Computed values

| Compound | Symmetry | Theory | Remark | Result |
|---|---|---|---|---|
| Sr₂FeAuO₆ | R3̄, no. 148 | MACE-MPA-0 (machine-learned potential) | not the ground state | shear modulus (Hill average) 30.84 GPa; Young's modulus (Hill average) 85.66 GPa; elastic constant C11 187.2 GPa; elastic constant C12 126.4 GPa; elastic constant C13 83.90 GPa; elastic constant C33 195.8 GPa |
| ordered Y₂Te₀.₅Se₂.₅ | C2/m, no. 12 | r2SCAN+rVV10 | - | field gradient Vzz (Te) -6.75 ×10²¹ V/m²; field gradient's asymmetry (Te) 0.97 |